Calculated properties

r2SCAN+rVV10 predicts that GaHf2Te4 (space group C2/m) has a DOS at the Fermi level (SOC included) of 0.36 per eV per atom.
r2SCAN + spin-orbit coupling predicts that KCa3RhO6 (space group R-3c) has an orbital moment μL of Rh for spins parallel to the c axis of 0.001 μB, an orbital moment μL of O for spins parallel to the c axis of 0.004 μB, a mL(Rh) with spins along the a direction of 0.116 μB and a mL(O) with spins along the a direction of 0.009 μB.
r2SCAN+rVV10 predicts that CaAlC2 (space group C2/m) has a heat of formation of -0.14 eV atom⁻¹.
r²SCAN predicts that Zr₃CoAs₂ (space group Pnma, orthorhombic) has a magnetic moment of 0.00 μB/atom.
r²SCAN gives Fe₃Co (space group Cmcm, orthorhombic) a Re(ε) at 633 nm of -1.4 and an imaginary part of the dielectric constant at a wavelength of 633 nm of 20.
r2SCAN+rVV10 shifted to the HSE06 gap predicts that PbHgNpBr6 (space group P-31c) has a static index of refraction (electronic only) of 2.21, an electronic contribution to the dielectric constant of 4.87, a n at 589 nm of 2.04, a static electronic birefringence of 0.027, a 589 nm birefringence of 0.119 and an absorption threshold for vertical transitions at α = 1 μm⁻¹ of 1.19 eV.
HSE06+D3(BJ) gives Mo-site Bi (next to 6 S) in NbMo₃S₇Se (space group Pm, monoclinic) (sublattice concentration 1/6) (remark: doubtful: it includes the strain energy of another functional's geometry) a substitution energy of 5.55 eV.
HSE06 predicts that SnNbO₃F (space group P2₁/c, monoclinic) has a calculated bandgap of 2.84 eV.
r2SCAN+rVV10 gives C₈H₁₆CuN₆O₇ (space group P1̄, triclinic) an energy above the convex hull of 167 meV atom⁻¹, a cohesive energy of 4.49 eV atom⁻¹ and a crystal density of 1.79 g/cm^3.
r²SCAN gives Sr2Ca2Mg (space group I4/mmm) a room-temperature resistivity of 22.0 μΩ cm.
HSE06 gives RbNa₂AgF₈ (space group P1̄, triclinic) a calculated direct band gap of 2.36 eV.
r2SCAN+U predicts that Ba₂CaCuMo₂F₁₄ (space group C2/c, monoclinic) has a dNN(Cu–F) of 1.88 Å, a dNN(Mo–F) of 2.03 Å, a dNN(Ca–F) of 2.30 Å and a dNN(Ba–F) of 2.63 Å.
r²SCAN gives MgTi₃N₄ (space group Pm3̄m, cubic) a lowest of the three principal plasma energies of 5.62 eV, a principal plasma energy ratio ħω_p,mid/ħω_p,max of 1, a solar absorptance αs (flat surface) of 48 %, a visible light transmission (VLT) at 10 nm film thickness of 70 %, a −ε1/ε2 at 633 nm of 0.00 and an optical reflectance for 633 nm light of 10 %.
r²SCAN predicts that the (010) surface plane of ZrMoGe (space group Pnma, orthorhombic) (7.1 Å slab) has a workfunction of 3.87 eV.
r²SCAN gives RbNaS (space group P4/nmm, tetragonal) a highest Gamma-point phonon wavenumber of the calculated cell of 231.9 cm⁻¹.
sX-LDA predicts that the (001) surface plane of AgAs₂ (space group P2₁/c, monoclinic) (15.4 Å slab) has a surface electron affinity χ of 4.97 eV.